crystal, symmetry, functional, remark, result
monoclinic TiPtGeSi, Pm, SevenNet-0 (machine-learned potential), -, unit cell volume 131.1 Å³; number of atoms in the cell 8; volume per atom 16.39 Å³
monoclinic Na2SrPuO4, P2/m, DFT-r2SCAN, -, unit cell volume (8 atoms) 119.9 Å³; volume per atom 14.99 Å³
trigonal K2H2IBr3, P3m1, DFT-r2SCAN, -, cell volume V (8 atoms) 309.2 Å³
SnSi3, P-4m2, DFT-PBEsol, -, unit cell volume 92.92 Å³; number of formula units Z 1; volume per atom 23.23 Å³
rock-salt YS, Fm-3m, DFT-r2SCAN, -, cell volume (Z = 4) 168.8 Å³; volume per atom 21.10 Å³
rhombohedral PbSnO3, R-3, SevenNet-l3i5 (machine-learned potential), -, "volume of the conventional unit cell (hexagonal axes, Z = 6) 519.0 Å³"
BiTi2O6, C2/c, r²SCAN+rVV10, -, volume of the conventional unit cell (Z = 8) 839.5 Å³; volume per atom 11.66 Å³
Na2SO3, P-3, DFT-r2SCAN, -, unit cell volume 155.8 Å³; number of formula units Z 2
rhombohedral Mn2HfTiO6, R3, SevenNet-l3i5 (machine-learned potential), -, cell volume (hexagonal axes) 355.2 Å³; number of atoms in the cell 30; volume per atom 11.84 Å³
ZrIn, Pm-3m, vdW-DF-cx, -, cell volume V 43.70 Å³; number of formula units Z 1
Hg4CdSeTe4, R3m, Stillinger-Weber (force field), -, conventional cell volume (hexagonal axes) 977.7 Å³; number of atoms in the cell 30
tetragonal ZrCo4Si2, P42/mnm, DFT-r2SCAN, -, unit cell volume (14 atoms) 176.8 Å³
monoclinic Ag2PbAl2Sn3S8, P21/c, r²SCAN+rVV10, -, unit cell volume 1491 Å³; number of atoms in the cell 64
Ga2SnO4, Ama2, DFT-r2SCAN, -, unit cell volume (Z = 4) 417.5 Å³
tetragonal ordered Zn0.5Hg0.5Se, P-4m2, PBEsol+U, -, unit cell volume 204.9 Å³; number of atoms in the cell 8; volume per atom 25.61 Å³
Ag2Au7Cu, Pm, DFT-PBEsol, -, cell volume V (Z = 1) 164.1 Å³; volume per atom 16.41 Å³
Au2ZnHfS4, I-42m, DFT-r2SCAN, -, unit-cell volume 357.4 Å³; number of formula units Z 2; volume per atom 22.34 Å³
orthorhombic Zr3Cu4Si4, Immm, DFT-r2SCAN, -, unit cell volume 333.7 Å³; number of formula units Z 2; volume per atom 15.17 Å³
rhombohedral BAsO3, R3c, r²SCAN+rVV10, -, "unit cell volume (hexagonal axes, Z = 6) 387.0 Å³"
F, Pbca, r²SCAN+D3(BJ), doubtful: it relaxed to a cell whose proportions differ from the given one's by over 8%, volume of the unit cell (16 atoms) 230.4 Å³
CdV2O4, I41/a, r²SCAN+U, -, unit cell volume (28 atoms) 330.4 Å³
monoclinic SrOs2O8, C2/m, r²SCAN+rVV10, -, unit cell volume 352.9 Å³; number of formula units Z 2; volume per atom 16.04 Å³
rhombohedral TiS, R-3m, MACE-MPA-0 (machine-learned potential), doubtful: it relaxed to a cell whose proportions differ from the given one's by over 8%, volume of the unit cell (hexagonal axes) 267.0 Å³; number of formula units Z 9
cubic NbO, Pm-3m, DFT-r2SCAN, -, unit cell volume 75.05 Å³; number of atoms in the cell 6